Computed values

With DFT-r2SCAN, we obtain for Ga$_2$SeTe$_2$ (Cc, No. 9) a conventional cell volume of 606.4 Å³, a number of atoms in the cell of 20 and a volume per atom of 30.32 Å³.